DFT results

AlCdCuS3 (Cm); r²SCAN; highest principal lattice thermal conductivity (LTC) at 300 K from an r2SCAN phonon BTE calculation: 6.93 W/mK
Ga4P3As (P3m1); MS2; atomic volume: 21 Å³ per atom
ZnCd2S2Te (P3m1); DFT-LDA; incompressibility: 69 GPa
MoTiC2 (R3m); HSE12s; mean density of states in a window of roughly ±0.2 eV centred on EF: 0.036 states/eV per atom
PbCs2SeSO8 (R3m); GGA-PBEsol; average electron effective mass: 0.78 m_e
AlMnKH6 (P-6m2); r²SCAN; magnetic moment per atom: 0.0 Bohr magnetons per atom
CrAg2Rb3Br9 (P-3m1); r2SCAN+U+rVV10; magnetisation μ0M: 0.10 T; spin polarization ratio at the Fermi level: -64 %
Ge30Sb7 (P2/m); r2SCAN+rVV10; density: 5.46 g/cm³; formation energy with respect to competing phases: 62 meV/atom; cohesive energy of the solid: 3.76 eV atom⁻¹; density of states at the Fermi energy: 0.10 per eV per atom
Ba2SiSe5 (Cm); r2SCAN and r2SCAN+rVV10; largest electro-optic tensor element rij: 10.1 pm/V; (n³r)_max: 143 pm/V; largest electro-optic n³r normalised to the permittivity along the field: 9.88 pm/V
Ga3CdSc2 (P3m1); GGA-PBEsol; mean density of states in a window of roughly ±0.2 eV centred on EF: 0.431 states/eV per atom; Hill shear modulus: 53.77 GPa; Young's modulus (Voigt–Reuss–Hill average): 133.2 GPa; elastic modulus C11: 158.6 GPa; elastic modulus C12: 70.24 GPa; elastic modulus C13: 45.80 GPa
Cd2SeS (Pna2_1); r²SCAN; aa component of the lattice thermal conductivity tensor at 300 K (BTE with r2SCAN force constants): 7.12 W/mK; κph(300 K) parallel to b from the Peierls–Boltzmann equation at the r²SCAN level: 6.69 W/mK; lattice thermal conductivity along the c axis at 300 K (BTE, r2SCAN): 7.46 W/mK; MFP below which phonons contribute 50% of κ_lat at 300 K (r²SCAN, BTE): 250.4 nm; isotopically pure average lattice thermal conductivity at 300 K (r2SCAN, BTE): 7.23 W/mK; 4ph scattering rate Γ_4ph normalised by the total rate for heat-carrying modes at 300 K (BTE with r2SCAN force constants): 33.7 %
Rh3LaC (Pm-3m); r²SCAN; spectral reflectance R(λ) at 450 nm: 40 %; spectral reflectance R(λ) at 550 nm: 53 %; spectral reflectance R(λ) at 633 nm: 51 %; spectral reflectance R(λ) at 650 nm: 51 %
NpPaLi2S4 (P2/m); r²SCAN; magnetic moment per atom: 0.0 Bohr magnetons per atom
(100)-oriented Au5MgSr surface (I-4m2), 7.1 Å thick layer; rev-vdW-DF2; theoretical band gap Eg: 0.0 eV
GaN channel with an a-Al0.8Be0.2O1.4 dielectric; r2SCAN with hybrid band edges (remark: a learned potential made the glass); VBO (barrier for holes): 1.36 eV
(101)-oriented GaZn2Rh4Hf surface (P4/mmm), outermost layer half a layer of Zn, subsurface Rh; r²SCAN; workfunction: 4.4 eV